Compound & Space group & Case & Method & Frequency below which heat is carried (50%) [cm-1] & Frequency below which heat is carried (90%) [cm-1] \\
\hline
Na4TlIn3O8 & R-3m & at 600 K & r2SCAN meta-GGA & 59 & 188 \\
InPSeS3 & #1 & at T = 600 K & r2SCAN+rVV10 & 34 & 57 \\
Ba3Ta2MoO9 & #164 & at T = 600 K & r2SCAN+U & 72 & 303 \\
Mg6ZnMnO8 & #123 & at T = 600 K & r2SCAN+U & 70 & 311 \\
ScAlTeO6 & P-31c & at 600 K & r2SCAN meta-GGA & 95 & 286 \\
LaIrO3 & #62 & at T = 600 K & r2SCAN meta-GGA & 62 & 180 \\
rhombohedral erbium oxide fluoride & - & at T = 300 K & r2SCAN meta-GGA & 69 & 195 \\
BiGaCr2S6 & #11 & at T = 300 K & r2SCAN meta-GGA & 72 & 157 \\
Nd3AgSiSe7 & #173 & at T = 300 K & r2SCAN+rVV10 & 37 & 81 \\
Y2MnSnO6 & #146 & at T = 300 K & r2SCAN+U & 59 & 158 \\
RaFe2Se4 & I4/m & at 600 K & r2SCAN+rVV10 & 73 & 264 \\
KY3F10-type KYb3F10 & - & at T = 600 K & r2SCAN meta-GGA & 49 & 127 \\